First-principles data

the Boltzmann equation for a metal (r2SCAN, scaled by Ziman's formula, with PBEsol's spin-orbit correction) gives In3Te (No. 166) (spin-orbit: if heavy) a phonon contribution to the electrical resistivity at 77 K (Ziman formula) of 5.71 uOhm cm.